Simulation summary

Task: estimate the DFT-r2SCAN result for BaPtO3 in P63mc, no. 186.
Answer: number of electrons in occupied 5p states per Ba atom 5.9, barycentre of the filled part of the Ba 5p band referenced to the valence band edge E_v -11.86 eV, number of electrons in occupied 5d states per Pt atom 7.7, barycentre of the filled part of the Pt 5d band referenced to the valence band edge E_v -3.93 eV, number of electrons in occupied 2p states per O atom 5.0 and barycentre of the filled part of the O 2p band referenced to the valence band edge E_v -3.38 eV

Task: estimate the r²SCAN+rVV10 result for elpasolite Cs2LiLaCl6.
Answer: number of electrons in occupied 5p states per Cs atom 6.0, barycentre of the filled part of the Cs 5p band referenced to the valence band edge E_v -5.88 eV, number of electrons in occupied 5d states per La atom 1.6, number of electrons in occupied 4f states per La atom 0.2, barycentre of the filled part of the La 4f band referenced to the valence band edge E_v -0.63 eV and number of electrons in occupied 3p states per Cl atom 5.6

Task: estimate the r²SCAN+rVV10 result for PuO2(NO3) in Imm2, no. 44.
Answer: number of electrons in occupied 6d states per Pu atom 1.3, barycentre of the filled part of the Pu 6d band referenced to the valence band edge E_v -4.57 eV, number of electrons in occupied 5f states per Pu atom 5.2, barycentre of the filled part of the Pu 5f band referenced to the valence band edge E_v -1.19 eV, number of electrons in occupied 2p states per N atom 1.8 and barycentre of the filled part of the N 2p band referenced to the valence band edge E_v -10.32 eV

Q: What does r²SCAN+rVV10 give for C8H15F3N4O4 in P21, no. 4?
A: The number of electrons in occupied 2p states per C atom is 2.3, the barycentre of the filled part of the C 2p band referenced to the valence band edge E_v is -5.14 eV, the number of electrons in occupied 1s states per H atom is 0.6, the barycentre of the filled part of the H 1s band referenced to the valence band edge E_v is -5.78 eV, the number of electrons in occupied 2p states per O atom is 4.7 and the barycentre of the filled part of the O 2p band referenced to the valence band edge E_v is -2.52 eV.

Q: What does DFT-r2SCAN give for V2Al3 in P4/m, no. 83?
A: The number of electrons in occupied 3d states per V atom is 4.1, the occupied V 3d band center relative to the Fermi level is -1.73 eV, the number of electrons in occupied 3p states per Al atom is 2.3 and the occupied Al 3p band center relative to the Fermi level is -3.93 eV.

Task: estimate the r²SCAN+rVV10 result for C12H15ClFN in P21, no. 4.
Answer: number of electrons in occupied 2p states per C atom 2.8, barycentre of the filled part of the C 2p band referenced to the valence band edge E_v -4.32 eV, number of electrons in occupied 1s states per H atom 0.6, barycentre of the filled part of the H 1s band referenced to the valence band edge E_v -5.34 eV, number of electrons in occupied 2p states per N atom 3.5 and barycentre of the filled part of the N 2p band referenced to the valence band edge E_v -7.16 eV

Task: estimate the DFT-r2SCAN result for La2Rh4As3P in P-4m2, no. 115.
Answer: number of electrons in occupied 5d states per La atom 2.2, occupied La 5d band center relative to the Fermi level -2.85 eV, number of electrons in occupied 4f states per La atom 0.2, occupied La 4f band center relative to the Fermi level -2.04 eV, number of electrons in occupied 4d states per Rh atom 8.3 and occupied Rh 4d band center relative to the Fermi level -2.99 eV

Task: estimate the r²SCAN+rVV10 result for C6H7NO6S2 in P-1, no. 2.
Answer: number of electrons in occupied 2p states per N atom 3.4, barycentre of the filled part of the N 2p band referenced to the valence band edge E_v -4.41 eV, number of electrons in occupied 3p states per S atom 1.7 and barycentre of the filled part of the S 3p band referenced to the valence band edge E_v -7.01 eV

Task: estimate the r²SCAN+rVV10 result for Co2Te3Se in C2/m, no. 12.
Answer: number of electrons in occupied 3d states per Co atom 7.9, occupied Co 3d band center relative to the Fermi level -1.67 eV, number of electrons in occupied 5s states per Te atom 1.9, occupied Te 5s band center relative to the Fermi level -11.56 eV, number of electrons in occupied 5p states per Te atom 4.1 and occupied Te 5p band center relative to the Fermi level -3.39 eV

Task: estimate the DFT-r2SCAN result for Co3ZnIn2 in P4/mmm, no. 123.
Answer: number of electrons in occupied 5p states per In atom 2.5 and occupied In 5p band center relative to the Fermi level -4.07 eV

Q: What does DFT-r2SCAN give for Ta2WCr in Fm-3m, no. 225?
A: The number of electrons in occupied 5d states per Ta atom is 4.0, the occupied Ta 5d band center relative to the Fermi level is -2.18 eV, the number of electrons in occupied 5d states per W atom is 5.1, the occupied W 5d band center relative to the Fermi level is -2.08 eV, the number of electrons in occupied 3d states per Cr atom is 5.1 and the occupied Cr 3d band center relative to the Fermi level is -1.60 eV.

Task: estimate the DFT-r2SCAN result for Ti4Ni3Zn2 in C2/m, no. 12.
Answer: number of electrons in occupied 3d states per Ti atom 3.1, occupied Ti 3d band center relative to the Fermi level -1.72 eV, number of electrons in occupied 3d states per Ni atom 8.8, occupied Ni 3d band center relative to the Fermi level -2.25 eV, number of electrons in occupied 3d states per Zn atom 9.9 and occupied Zn 3d band center relative to the Fermi level -7.27 eV

Q: What does DFT-r2SCAN give for PrRe4Si2 in Cmmm?
A: The number of electrons in occupied 5d states per Pr atom is 2.3, the occupied Pr 5d band center relative to the Fermi level is -2.42 eV, the number of electrons in occupied 5d states per Re atom is 5.9, the occupied Re 5d band center relative to the Fermi level is -2.91 eV, the number of electrons in occupied 3p states per Si atom is 2.9 and the occupied Si 3p band center relative to the Fermi level is -3.31 eV.

Q: What does DFT-r2SCAN give for Y3Zn2Al in P4/mmm, no. 123?
A: The number of electrons in occupied 4d states per Y atom is 2.4, the occupied Y 4d band center relative to the Fermi level is -1.77 eV, the number of electrons in occupied 3d states per Zn atom is 9.9, the occupied Zn 3d band center relative to the Fermi level is -7.18 eV, the number of electrons in occupied 3p states per Al atom is 2.4 and the occupied Al 3p band center relative to the Fermi level is -1.95 eV.

Q: What does r²SCAN+rVV10 give for C2H6NI2 in P-1, no. 2?
A: The number of electrons in occupied 2p states per C atom is 2.8, the barycentre of the filled part of the C 2p band referenced to the valence band edge E_v is -6.32 eV, the number of electrons in occupied 1s states per H atom is 0.6, the barycentre of the filled part of the H 1s band referenced to the valence band edge E_v is -6.70 eV, the number of electrons in occupied 2p states per N atom is 3.3 and the barycentre of the filled part of the N 2p band referenced to the valence band edge E_v is -8.45 eV.

Q: What does DFT-r2SCAN give for Pd12Sn3Ge in P4/mmm?
A: The number of electrons in occupied 4s states per Ge atom is 1.5, the occupied Ge 4s band center relative to the Fermi level is -8.37 eV, the number of electrons in occupied 4p states per Ge atom is 2.5 and the occupied Ge 4p band center relative to the Fermi level is -4.27 eV.

Q: What does DFT-r2SCAN give for Sc5IrPt2 in Pbam?
A: The number of electrons in occupied 3d states per Sc atom is 1.8, the occupied Sc 3d band center relative to the Fermi level is -2.26 eV, the number of electrons in occupied 5d states per Ir atom is 8.2, the occupied Ir 5d band center relative to the Fermi level is -3.02 eV, the number of electrons in occupied 5d states per Pt atom is 9.0 and the occupied Pt 5d band center relative to the Fermi level is -3.69 eV.

Task: estimate the DFT-r2SCAN result for TaAlSi in Fdd2, no. 43.
Answer: number of electrons in occupied 5d states per Ta atom 4.3, occupied Ta 5d band center relative to the Fermi level -2.14 eV, number of electrons in occupied 3p states per Al atom 2.1, occupied Al 3p band center relative to the Fermi level -3.81 eV, number of electrons in occupied 3p states per Si atom 2.8 and occupied Si 3p band center relative to the Fermi level -3.46 eV

Task: estimate the DFT-r2SCAN result for Sc2RhGa2 in P4/mbm, no. 127.
Answer: number of electrons in occupied 4p states per Ga atom 2.5 and occupied Ga 4p band center relative to the Fermi level -2.26 eV

Task: estimate the r²SCAN+rVV10 result for Ti4GeTe8 in R3m.
Answer: number of electrons in occupied 3d states per Ti atom 2.8, occupied Ti 3d band center relative to the Fermi level -1.83 eV, number of electrons in occupied 4s states per Ge atom 1.6, occupied Ge 4s band center relative to the Fermi level -9.11 eV, number of electrons in occupied 4p states per Ge atom 2.4 and number of electrons in occupied 5s states per Te atom 1.8

Task: estimate the DFT-r2SCAN result for Pb2MgNpO8 in Cmmm.
Answer: number of electrons in occupied 6s states per Pb atom 0.9, barycentre of the filled part of the Pb 6s band referenced to the valence band edge E_v -7.29 eV, number of electrons in occupied 6p states per Pb atom 0.8, barycentre of the filled part of the Pb 6p band referenced to the valence band edge E_v -3.76 eV, number of electrons in occupied 6d states per Np atom 1.6 and barycentre of the filled part of the Np 6d band referenced to the valence band edge E_v -3.64 eV

Task: estimate the DFT-r2SCAN result for Ca7CuPt2O12 in C2, no. 5.
Answer: number of electrons in occupied 3d states per Cu atom 9.3, barycentre of the filled part of the Cu 3d band referenced to the valence band edge E_v -2.51 eV, number of electrons in occupied 5d states per Pt atom 7.6, barycentre of the filled part of the Pt 5d band referenced to the valence band edge E_v -3.97 eV, number of electrons in occupied 2p states per O atom 5.2 and barycentre of the filled part of the O 2p band referenced to the valence band edge E_v -2.89 eV

Task: estimate the DFT-r2SCAN result for Ga2Ti2O7 in P21/c, no. 14.
Answer: number of electrons in occupied 2p states per O atom 4.9 and barycentre of the filled part of the O 2p band referenced to the valence band edge E_v -2.26 eV

Task: estimate the r²SCAN+rVV10 result for NaScSnCl6 in P-31c, no. 163.
Answer: number of electrons in occupied 3d states per Sc atom 1.5, number of electrons in occupied 5s states per Sn atom 1.9, barycentre of the filled part of the Sn 5s band referenced to the valence band edge E_v -4.61 eV, number of electrons in occupied 5p states per Sn atom 1.2, number of electrons in occupied 3p states per Cl atom 5.5 and barycentre of the filled part of the Cl 3p band referenced to the valence band edge E_v -2.63 eV

Q: What does DFT-r2SCAN give for MnRhP in P-62m, no. 189?
A: The number of electrons in occupied 3d states per Mn atom is 5.6, the occupied Mn 3d band center relative to the Fermi level is -3.19 eV, the number of electrons in occupied 4d states per Rh atom is 8.3, the occupied Rh 4d band center relative to the Fermi level is -3.63 eV, the number of electrons in occupied 3p states per P atom is 3.8 and the occupied P 3p band center relative to the Fermi level is -5.48 eV.

Q: What does r²SCAN+rVV10 give for C9H19Br2N3O5Pt in P-1?
A: The number of electrons in occupied 2p states per N atom is 3.8, the barycentre of the filled part of the N 2p band referenced to the valence band edge E_v is -5.70 eV, the number of electrons in occupied 1s states per H atom is 0.6, the barycentre of the filled part of the H 1s band referenced to the valence band edge E_v is -5.25 eV, the number of electrons in occupied 5d states per Pt atom is 8.0 and the barycentre of the filled part of the Pt 5d band referenced to the valence band edge E_v is -3.19 eV.

Task: estimate the r²SCAN+rVV10 result for HgIBr in Cmc21, no. 36.
Answer: number of electrons in occupied 5d states per Hg atom 9.9, barycentre of the filled part of the Hg 5d band referenced to the valence band edge E_v -6.01 eV, number of electrons in occupied 5p states per I atom 5.4, barycentre of the filled part of the I 5p band referenced to the valence band edge E_v -1.38 eV, number of electrons in occupied 4p states per Br atom 5.5 and barycentre of the filled part of the Br 4p band referenced to the valence band edge E_v -1.83 eV

Q: What does DFT-r2SCAN give for Pb2B2O5 in P1, no. 1?
A: The number of electrons in occupied 6s states per Pb atom is 1.8, the barycentre of the filled part of the Pb 6s band referenced to the valence band edge E_v is -5.56 eV, the number of electrons in occupied 6p states per Pb atom is 1.0, the barycentre of the filled part of the Pb 6p band referenced to the valence band edge E_v is -2.75 eV, the number of electrons in occupied 2p states per B atom is 1.1 and the barycentre of the filled part of the B 2p band referenced to the valence band edge E_v is -5.59 eV.

Q: What does r²SCAN+rVV10 give for Cs4OF2 in Pbam?
A: The number of electrons in occupied 5p states per Cs atom is 5.9, the barycentre of the filled part of the Cs 5p band referenced to the valence band edge E_v is -8.50 eV, the number of electrons in occupied 2p states per O atom is 5.4, the barycentre of the filled part of the O 2p band referenced to the valence band edge E_v is -0.21 eV, the number of electrons in occupied 2p states per F atom is 5.8 and the barycentre of the filled part of the F 2p band referenced to the valence band edge E_v is -3.67 eV.

Q: What does DFT-r2SCAN give for Y4Pd3Si in Pmm2, no. 25?
A: The number of electrons in occupied 4d states per Y atom is 1.9, the occupied Y 4d band center relative to the Fermi level is -2.25 eV, the number of electrons in occupied 4d states per Pd atom is 9.3, the occupied Pd 4d band center relative to the Fermi level is -3.54 eV, the number of electrons in occupied 3p states per Si atom is 3.2 and the occupied Si 3p band center relative to the Fermi level is -2.28 eV.

Task: estimate the DFT-r2SCAN result for Rb2Am3O6 in C2/m.
Answer: number of electrons in occupied 2p states per O atom 4.8 and occupied O 2p band center relative to the Fermi level -3.78 eV

Task: estimate the r²SCAN+U result for CsYbCoO3 in Cmcm, no. 63.
Answer: number of electrons in occupied 3d states per Co atom 7.2, barycentre of the filled part of the Co 3d band referenced to the valence band edge E_v -3.35 eV, number of electrons in occupied 2p states per O atom 5.1 and barycentre of the filled part of the O 2p band referenced to the valence band edge E_v -2.83 eV